Computed values

crystal	space group	case	method	calculated band gap [eV]
CaYCuSe3	P21/m	-	HSE06	1.4
Cs2SnBr5Cl	I4mm, no. 107	-	HSE06	2.5
Na2MgHgF6	R3	+1% uniaxial strain along [1-100]	GW (G0W0@PBE)	6.0
wurtzite ZnPo	-	+2% biaxial strain in the (0001) plane	HSE06	0.3
AgAsS	Pnma	-	r2SCAN+rVV10	0.1
Ca3HfTiO7	I4mm, no. 107	-	HSE06	3.3
CsCuAuS2	Cmme	-	r2SCAN+rVV10	0.0
Ti5Cu6Al	Immm	+1.6% biaxial strain in the (010) plane, other dimensions held	HSE06	0.0
Pb4SnS4Se	R-3m, no. 166	+2% biaxial strain in the (0001) plane	HISS	0.5
LaPdGaAl	R3m, no. 160	(11-20) surface plane, 6.4 Å film	HSE06	0.0
Rh2PdSi2	P4/mbm	-	HSE06	0.0
Zn4B6O12Te	I-43m, no. 217	-	HSE06	6.0